{"formula": "SrCaVF6", "sg": "P-31c, No. 163", "xc": "r2SCAN+U", "magnetic moment [μB per formula unit]": 3.00}